{"compound": "diamond-cubic Ge", "space_group": "Fd-3m", "system": "Be on Ge's site, in the growth that favours it most", "method": "r2SCAN with HSE06 band edges", "remark": "further charges may be stable", "formation energy with the Fermi level at midgap [eV]": 0.54}
{"compound": "beta-silicon nitride", "system": "C-for-N substitution, on the 2c lattice site with fractional coordinates 1/3, 2/3, 0.25", "method": "r2SCAN with HSE06 band edges", "(+/0) thermodynamic transition level above the valence band edge [eV]": 0.94, "(+/0) thermodynamic transition level below the conduction band edge [eV]": 4.83, "(0/-) thermodynamic transition level above the valence band edge [eV]": 2.64, "(0/-) thermodynamic transition level below the conduction band edge [eV]": 3.13}
{"compound": "tetragonal Ta5Fe", "space_group": "P4/mmm, #123", "system": "under biaxial strain of +2.4% in the (100) plane, other dimensions fixed", "method": "r2SCAN meta-GGA", "softest optical mode frequency at q = 0 (negative if unstable) [cm⁻¹]": 61.18}
{"compound": "Mg4Pd2Ag3", "space_group": "P-3m1", "method": "r2SCAN meta-GGA", "N(EF) [per eV per atom]": 0.33}
{"compound": "Mg2P2O6·10H2O", "space_group": "P-1", "method": "r2SCAN+rVV10", "rigidity modulus [GPa]": 18, "Young's modulus (Y) [GPa]": 47}
{"compound": "P in place of Si at the interface of TiSi(001) on Si(111)", "system": "1.95×10¹⁴ per cm²", "method": "HSE06 hybrid DFT", "remark": "the contact is strongly strained; an idealized interface; the same calculation in r2SCAN failed its lab check", "solute segregation energy ΔE_seg referenced to a bulk-like site in Si [eV]": -1.37, "impurity segregation energy (interface minus bulk TiSi) [eV]": -0.53, "energy to move the dopant from the silicon interior to the TiSi interior [eV]": -0.84}
{"compound": "monoclinic BaGa2Si2O8", "space_group": "C2/c, #15", "system": "Cr-for-Ga substitution, at (0.13, 0.43, 0.89), Wyckoff 8f, defect E_form minimized over allowed chemical potentials", "method": "r2SCAN with HSE06 band edges", "formation energy in the -3 charge state with the Fermi level at the valence band maximum [eV]": 19.07}
{"compound": "tetragonal FeNi3Pt12", "space_group": "P4/mmm, #123", "method": "r2SCAN meta-GGA", "ΔEf [eV atom⁻¹]": -0.1}
{"compound": "R-3 MnTiO3(10-14) on R-3m BaTiF6(01-12)", "method": "r2SCAN+rVV10", "ideal work of separation [J m-2]": 1.06, "shortest film–substrate distance [angstrom]": 1.92, "interface dipole potential step ΔV [eV]": 0.39}
{"compound": "orthorhombic BaCaGa4O8", "space_group": "Imm2, #44", "system": "hole carriers", "method": "HSE06 with spin–orbit coupling", "Seebeck coefficient at 600 K and a carrier concentration of 1e+18 cm⁻³ [μV K⁻¹]": 773, "Seebeck coefficient at 600 K and a carrier concentration of 1e+19 cm⁻³ [μV K⁻¹]": 574, "Seebeck coefficient at 600 K and a carrier concentration of 1e+20 cm⁻³ [μV K⁻¹]": 378, "Seebeck coefficient at 600 K and a carrier concentration of 1e+21 cm⁻³ [μV K⁻¹]": 191}
{"compound": "ferroelectric orthorhombic HfO2(210) covered by tetragonal CuAlS2(101)", "method": "r2SCAN+rVV10", "ideal work of separation [J m-2]": 1.95, "shortest film–substrate distance [angstrom]": 1.80, "interface dipole potential step ΔV [eV]": 1.71}
{"compound": "TiSiS", "space_group": "P4/nmm", "method": "r2SCAN meta-GGA", "ρλ figure of merit along the worst transport axis [×10⁻¹⁶ Ω m²]": 148}
{"compound": "InAs0.125P0.875/InP, coherently strained to (001)-oriented In0.875Ga0.125P", "method": "HSE06 with spin–orbit coupling", "band offset CBM(InP) − CBM(InAs0.125P0.875) [eV]": 0.058, "band offset VBM(InAs0.125P0.875) − VBM(InP) [eV]": 0.096, "calculated bandgap of InAs0.125P0.875 [eV]": 1.246, "calculated bandgap of InP [eV]": 1.400}
{"compound": "amorphous Si0.53C0.3H0.1N0.07 (density 2.502 g/cm³)", "method": "r2SCAN+rVV10", "remark": "a learned potential made the glass; this method failed its lab check; its conductivities tend to be low", "harmonic (Allen-Feldman) thermal conductivity at 600 K [W/(m·K)]": 1.11}
{"compound": "hexagonal KYO2", "space_group": "P63/mmc, #194", "system": "under an applied pressure of 10 GPa", "method": "DFT (PBEsol)", "mean atomic volume [A^3/atom]": 14}
{"compound": "trigonal AcPdSbH", "space_group": "P3m1, #156", "method": "r2SCAN meta-GGA", "shortest Pd–H bond length [angstrom]": 1.73, "shortest Ac–H bond length [angstrom]": 2.71, "shortest Pd–Sb bond length [angstrom]": 2.71}
{"compound": "monoclinic Sc3Pd7Si4", "space_group": "C2/m, #12", "method": "r2SCAN meta-GGA", "shortest Pd–Si bond length [angstrom]": 2.37, "shortest Sc–Si bond length [angstrom]": 2.87}
{"compound": "tetragonal ZrZn2In", "space_group": "P4/mmm, #123", "method": "r2SCAN meta-GGA", "⟨V_Bader⟩(Zr) [Å3]": 15.8, "⟨V_Bader⟩(Zn) [Å3]": 17.5, "⟨V_Bader⟩(In) [Å3]": 21.7}
{"compound": "orthorhombic BaZn2O3", "space_group": "Cmc21, #36", "method": "r2SCAN meta-GGA", "static dielectric constant": 13}
{"compound": "orthorhombic GdSI", "space_group": "Pmmn, #59", "method": "r2SCAN+rVV10", "mean atomic volume [A^3/atom]": 35}
{"compound": "monoclinic MgCd3SeTe2S", "space_group": "Pm, #6", "method": "r2SCAN meta-GGA", "ΔEf [eV atom⁻¹]": -0.8}
{"compound": "zinc blende SiGe", "system": "C–F complex (C_Si–F_i), atomically ordered alloy", "method": "HSE06 hybrid DFT", "remark": "C_Si–F_i(-1) can rearrange into a lower defect; C_Si(0) can rearrange into a lower defect; F_i can rearrange into a lower defect", "pair binding energy for n-type limit, EF = Ec (positive means attraction) [eV]": -0.18}
{"compound": "hexagonal LiYGa4", "space_group": "P-6m2, #187", "method": "r2SCAN with spin–orbit coupling", "remark": "The undoped crystal's own electrons and holes change the coefficient by 10 μV/K or more up to 10²⁰ per cm³ at 300 K, up to 10²⁰ at 600 K and up to 10²⁰ at 900 K, and the second set's often at heavier doping and lower temperature too. Those values, of which some even have their sign reversed, hang on the overlap, and on giving electrons and holes the same relaxation time. r2SCAN can close a real gap. HSE06 gives these bands no gap", "thermopower S (undoped, a direction, 300 K) [μV K⁻¹]": -11, "thermopower S (undoped, a direction, 600 K) [μV K⁻¹]": -22, "thermopower S (undoped, a direction, 900 K) [μV K⁻¹]": -30, "intrinsic c-axis thermopower at room temperature [μV K⁻¹]": -21, "intrinsic c-axis thermopower at 600 K [μV K⁻¹]": -36, "intrinsic c-axis thermopower at 900 K [μV K⁻¹]": -44}
{"compound": "monoclinic TaMo2Te6", "space_group": "C2/m, #12", "method": "r2SCAN+rVV10", "5d orbital population per Ta atom (occupied states)": 4.2, "occupied Ta 5d band centre relative to EF [eV]": -2.73, "4d orbital population per Mo atom (occupied states)": 5.4, "occupied Mo 4d band centre relative to EF [eV]": -2.68, "5s orbital population per Te atom (occupied states)": 1.8, "occupied Te 5s band centre relative to EF [eV]": -11.65}
{"compound": "monoclinic KYbZnTa2N5", "space_group": "Cc, #9", "method": "HSE06 hybrid DFT", "magnetic moment per atom [Bohr magnetons per atom]": 0.0}
{"compound": "monoclinic C11H16Cl3N3OV", "space_group": "P21, #4", "method": "r2SCAN+rVV10", "2p orbital population per N atom (occupied states)": 3.7, "centre of gravity of the occupied N 2p states with respect to the top of the valence band [eV]": -6.21, "1s orbital population per H atom (occupied states)": 0.6, "centre of gravity of the occupied H 1s states with respect to the top of the valence band [eV]": -6.27, "3d orbital population per V atom (occupied states)": 3.2, "centre of gravity of the occupied V 3d states with respect to the top of the valence band [eV]": -2.97}
{"compound": "tetragonal Zr3Au", "space_group": "P4/mmm, #123", "system": "lattice parameters set to Nb3Au values", "method": "HSE06 hybrid DFT", "calculated Eg [eV]": 0.0, "experiment": "unstrained Zr3Au (Pm-3n): band gap = 0 eV (a metal, no gap)"}
{"compound": "Pt2Co3Ni2Al7", "space_group": "P2/m", "method": "TPSS", "remark": "doubtful: it includes the strain energy of another functional's geometry", "ΔE_mix vs. P2/m Pt2Ni5Al7 and P2/m Pt2Co5Al7 [meV atom⁻¹]": 10.18}
{"compound": "monoclinic MoO2(10-1) covered by monoclinic Pd7Se2(100), fit 2", "method": "r2SCAN+rVV10", "ideal work of separation [J m-2]": 1.19, "shortest film–substrate distance [angstrom]": 2.08, "work function difference (Pd7Se2 minus MoO2) [eV]": 0.334}
{"compound": "CaZr2Zn6", "space_group": "P6/mmm", "method": "r2SCAN meta-GGA", "ε″ (interband, 3 eV)": 8.2, "ε″ (interband, 5 eV)": 11}
{"compound": "tetragonal K2Mg5Sn3", "space_group": "I4/mmm, #139", "method": "r2SCAN with spin–orbit coupling", "remark": "The undoped crystal's own electrons and holes change the coefficient by 10 μV/K or more up to 10²¹ per cm³ at 300 K, up to 10²¹ at 600 K and up to 10²¹ at 900 K, and the second set's often at heavier doping and lower temperature too. Those values, of which some even have their sign reversed, hang on the overlap, and on giving electrons and holes the same relaxation time. r2SCAN can close a real gap. HSE06 gives these bands no gap", "undoped conductivity σ along lattice vector a divided by scattering time τ at room temperature [×10¹⁸ per Ω m s]": 36, "undoped conductivity σ along lattice vector a divided by scattering time τ at 600 K [×10¹⁸ per Ω m s]": 49, "undoped conductivity σ along lattice vector a divided by scattering time τ at 900 K [×10¹⁸ per Ω m s]": 64, "intrinsic electrical conductivity in the c direction divided by the relaxation time at room temperature [×10¹⁸ per Ω m s]": 1.9, "intrinsic electrical conductivity in the c direction divided by the relaxation time at 600 K [×10¹⁸ per Ω m s]": 2.0, "intrinsic electrical conductivity in the c direction divided by the relaxation time at 900 K [×10¹⁸ per Ω m s]": 2.4}
{"compound": "monoclinic HgPuCl6", "space_group": "C2/m, #12", "method": "r2SCAN+rVV10", "magnetic moment per atom [Bohr magnetons per atom]": 0.5}